crystal	space group	method	remark	result
Sc2Zr2BiSb	I4mm	DFT-r2SCAN	-	unit-cell volume 283.8 Å³; number of formula units Z 2
rhombohedral Sr2AgAs	R-3m	DFT (LDA)	doubtful: it relaxed to a cell whose proportions differ from the given one's by over 8%	unit-cell volume (hexagonal axes) 366.8 Å³; number of formula units Z 3; volume per atom 30.56 Å³
tetragonal GaAl4N2As3	I-4m2	r²SCAN+D3(BJ)	-	unit-cell volume 339.1 Å³; number of atoms in the cell 20; volume per atom 16.95 Å³
tetragonal CuInTe2	P-4m2	PET-OMat-S+D3(BJ) (machine-learned potential)	-	unit-cell volume (Z = 1) 106.6 Å³
orthorhombic FrLiMgI4	I222	DFT-r2SCAN	-	unit-cell volume (Z = 2) 660.2 Å³
hexagonal MoC	P6_3mc	SevenNet-l3i5 (machine-learned potential)	doubtful: it relaxed to a cell whose proportions differ from the given one's by over 8%	unit-cell volume 179.3 Å³; number of atoms in the cell 16
MgCd3O4	Pm-3m	DFT-PBEsol	-	unit-cell volume 99.20 Å³; number of atoms in the cell 8; volume per atom 12.40 Å³
SOD-MgO	-	MACE-MPA-0 (machine-learned potential)	-	unit-cell volume 178.6 Å³; number of formula units Z 6